First-principles data

## tetragonal SrCu₄Zn₉ in I4/mcm
r2SCAN meta-GGA results
ε2^inter(3 eV): 11
ε2^inter(5 eV): 4.4